Simulation summary

crystal & symmetry & functional & result \\
\hline
TiNb₃C₂P₂ & P3m1 & HSE12s+SOC & volume 13.0 Å³/atom \\
Rb₂Bi(ClO₄)₅ & P1̄ & r²SCAN & electrons per atom (filled shells, Cl 3p) 1.4; band centre from the valence band top (filled shells, Cl 3p) -7.16 eV; electrons per atom (filled shells, O 2p) 4.7; band centre from the valence band top (filled shells, O 2p) -2.70 eV \\